When C$_{20}$H$_{14}$O$_{10}$Zn in No. 2 is calculated with r²SCAN+rVV10, the elastic modulus c$_{24}$ is 0.2 GPa, the elastic modulus c$_{25}$ is -2.1 GPa, the elastic modulus c$_{26}$ is -5.8 GPa, the elastic modulus c$_{34}$ is 7.2 GPa, the elastic modulus c$_{35}$ is -13.1 GPa and the elastic modulus c$_{36}$ is -6.2 GPa.

We ran r²SCAN+rVV10 on La$_6$P$_5$S in No. 12 and found that its elastic modulus c$_{46}$ is 20.0 GPa.